## magnesium aluminium oxide spinel
DFT-PBEsol results
remark: doubtful: the k-mesh, or the interpolation on it, may be too coarse
strong-absorption onset (α = 10 μm⁻¹): 5.770 eV

## LaBiAl2O6 (P-3m1)
evGW0@r2SCAN results
strong-absorption onset (α = 10 μm⁻¹): 5.371 eV
power reflection coefficient at 589 nm: 11.66 %
refractive index at 589 nm: 2.037
extinction coefficient k at 589 nm: 0.000
refractive index at 193 nm: 2.482
extinction coefficient k at 193 nm: 0.812

## La7YO12 (Pm)
DFT-HSE06 results
strong-absorption onset (α = 10 μm⁻¹): 5.379 eV
power reflection coefficient at 589 nm: 12.87 %
refractive index at 589 nm: 2.119
extinction coefficient k at 589 nm: 0.000
refractive index at 193 nm: 2.807
extinction coefficient k at 193 nm: 0.551

## ordered Si0.5Ge0.375Sn0.125 (Cmm2)
DFT-PBEsol results
strong-absorption onset (α = 10 μm⁻¹): 1.585 eV
power reflection coefficient at 589 nm: 46.40 %
refractive index at 589 nm: 4.997
refractive index at 193 nm: 0.705
extinction coefficient k at 193 nm: 2.501

## ZrSeTe (I212121)
DFT-r2SCAN results
strong-absorption onset (α = 10 μm⁻¹): 1.936 eV
power reflection coefficient at 589 nm: 30.08 %
refractive index at 589 nm: 3.348
extinction coefficient k at 589 nm: 0.497
refractive index at 193 nm: 1.532
extinction coefficient k at 193 nm: 1.151

## MoSe2 (molybdenum(IV) selenide) (P-6m2), under 1.5 GPa
DFT (LDA) results
strong-absorption onset (α = 10 μm⁻¹): 1.793 eV
power reflection coefficient at 589 nm: 45.62 %
refractive index at 589 nm: 4.914
extinction coefficient k at 589 nm: 1.082
refractive index at 193 nm: 1.257
extinction coefficient k at 193 nm: 2.305
lab value: MoSe2 (2H, P63/mmc) at ambient pressure: refractive index = 4.83 (at 750 nm, Kramers-Kronig reflectivity)

## ScHSSe (Cmc21), +3% (010) biaxial strain, out-of-plane dimension fixed
r2SCAN+D3(BJ) results
strong-absorption onset (α = 10 μm⁻¹): 2.545 eV
power reflection coefficient at 589 nm: 22.48 %
refractive index at 589 nm: 2.798
extinction coefficient k at 589 nm: 0.114
refractive index at 193 nm: 1.688
extinction coefficient k at 193 nm: 1.007

## CTe14 (R-3m)
DD-r2SCANH results
strong-absorption onset (α = 10 μm⁻¹): 1.743 eV
power reflection coefficient at 589 nm: 37.91 %
refractive index at 589 nm: 3.992
extinction coefficient k at 589 nm: 0.892
refractive index at 193 nm: 1.573
extinction coefficient k at 193 nm: 0.964

## TeSeO4 (Pmc21)
r2SCAN+D3(BJ) results
strong-absorption onset (α = 10 μm⁻¹): 4.211 eV
power reflection coefficient at 589 nm: 14.85 %
refractive index at 589 nm: 2.254
extinction coefficient k at 589 nm: 0.000
refractive index at 193 nm: 2.067
extinction coefficient k at 193 nm: 1.446

## ordered Cd0.8Zn0.2O (R3m), under 8 GPa
DFT-HSE06 results
remark: doubtful: the result may have an error that comes from the set-up or the analysis
strong-absorption onset (α = 10 μm⁻¹): 1.589 eV

## YScNb2O8 (I-4)
HLE16 results
strong-absorption onset (α = 10 μm⁻¹): 3.785 eV
power reflection coefficient at 589 nm: 17.07 %
refractive index at 589 nm: 2.408
extinction coefficient k at 589 nm: 0.000
refractive index at 193 nm: 2.332
extinction coefficient k at 193 nm: 1.230

## Mg6TiO8 (Fm-3m)
DFT-r2SCAN results
strong-absorption onset (α = 10 μm⁻¹): 4.246 eV
power reflection coefficient at 589 nm: 9.495 %
refractive index at 589 nm: 1.891
extinction coefficient k at 589 nm: 0.000
refractive index at 193 nm: 1.869
extinction coefficient k at 193 nm: 0.401

## RuCuC5N6O (I4mm)
DFT-HSE06 results
strong-absorption onset (α = 10 μm⁻¹): 4.402 eV
power reflection coefficient at 589 nm: 6.308 %
refractive index at 589 nm: 1.671
extinction coefficient k at 589 nm: 0.000
refractive index at 193 nm: 1.799
extinction coefficient k at 193 nm: 0.112

## Rb2Ag2ZrSe4 (C222), under 4 GPa
DFT-HSE06 results
strong-absorption onset (α = 10 μm⁻¹): 3.442 eV
power reflection coefficient at 589 nm: 17.86 %
refractive index at 589 nm: 2.464
extinction coefficient k at 589 nm: 0.000
refractive index at 193 nm: 1.901
extinction coefficient k at 193 nm: 1.154